Computed values

cadmium tin oxide Cd₄SnO₅ in I4, #79 by M11 => calculated E_gap 6.80 eV
BaPdGeSi₂ in I4mm, #107 by DFT (r2SCAN) => compression modulus 76 GPa
MoNi in Cmcm by DFT (r2SCAN) => (ρλ)_max (worst transport axis) 16.3 ×10⁻¹⁶ Ω m²
zinc gallium selenide (100) [I4̄]/copper indium diselenide (103) [I4̄2d] interface by r2SCAN+rVV10 => W_sep 0.470 J m⁻², shortest distance across the interface 2.39 angstrom, interface dipole 0.00724 eV
palladium platinum germanide PdPtGe in I4̄m2, #119, (100) facet, 7.9 Å thick film by rVV10 => average DOS within approximately ±0.2 eV of the Fermi level 0.618 states/eV per atom
TiV(PO₄)₃ in R3c, #161 by DFT (r2SCAN) => hole eff. mass (ab plane) 5.7 m_e, c-axis hole effective mass 5.2 m_e
(100) Ba₂Gd(BO₃)₂Cl surface in P2₁/m, #11, O-terminated, with Ba beneath, from the bulk band edges by DFT (r2SCAN) => surface electron affinity χ 1.15 eV
(100) intermetallic SrMg₃Ga surface in P2₁/m, #11, Mg-terminated, with Sr beneath by DFT (r2SCAN) => direction-averaged surface stress (tensile positive) 0.1 N/m
silicon diselenide (010) [Ibam]/chromium nitride (100) [Fm3̄m] interface by r2SCAN+rVV10 => W_sep 0.496 J m⁻², shortest distance across the interface 2.71 angstrom, interface dipole -0.114 eV
SrRh2Sn2 in P4/nmm by DFT (r2SCAN) => total e–ph coupling constant 0.40, proportion of the total e-ph coupling strength λ carried by the three lowest-lying branches 39 %, superconducting critical temperature Tc 0.16 K, anisotropic superconducting transition temperature 0.20 K, McMillan Tc 0.19 K, Tc^AD 0.19 K
iridium(001)–cuprous oxide (111) (cuprite type) interface by r2SCAN+rVV10 (remark: this method failed a lab check: a work of adhesion's change between two substrates) => W_sep 2.87 J m⁻², adhesion energy Wad (capped at twice the metal's surface energy) 2.87 J m⁻², equilibrium contact angle 101 °
intermetallic Ba₃Zn₄Sn₂ in C2/m, #12 by DFT (r2SCAN) => Ba 5p PDOS per atom integrated over occupied states 6.0, barycentre of the filled part of the Ba 5p band referenced to the Fermi energy -13.89 eV, Zn 3d PDOS per atom integrated over occupied states 10, barycentre of the filled part of the Zn 3d band referenced to the Fermi energy -7.30 eV, Sn 5s PDOS per atom integrated over occupied states 1.7, barycentre of the filled part of the Sn 5s band referenced to the Fermi energy -6.98 eV